DFT-r2SCAN predicts that Fe12As5 (R32) has an energy above hull of 72 meV/atom, a cohesive energy of 4.13 eV/atom, a states at Fermi level of 0.45 per eV per atom, an unenhanced Sommerfeld coefficient of 18.0 mJ/(mol K²) and a density of 7.84 g/cm³. DFT-r2SCAN gives Ca2Au3Al4Ge (P-4m2) an energy above hull of 41 meV/atom, a cohesive energy of 3.88 eV/atom, a states at Fermi level of 0.41 per eV per atom, an unenhanced Sommerfeld coefficient of 9.8 mJ/(mol K²), a density of 7.04 g/cm³ and a formation energy with spin-orbit coupling of -0.639 eV/atom. r²SCAN+rVV10 gives La4BiSb2P (P2/m) an energy above hull of 45 meV/atom, a cohesive energy of 5.07 eV/atom, a states at Fermi level of 0.07 per eV per atom, an unenhanced Sommerfeld coefficient of 1.28 mJ/(mol K²), a density of 6.47 g/cm³ and a formation energy with spin-orbit coupling of -1.499 eV/atom. DFT-r2SCAN gives In3SnO6 (R-3) an energy above hull of 107 meV/atom, a cohesive energy of 4.45 eV/atom, a states at Fermi level of 0.09 per eV per atom, an unenhanced Sommerfeld coefficient of 2.0 mJ/(mol K²), a density of 6.88 g/cm³ and a formation energy with spin-orbit coupling of -1.697 eV/atom.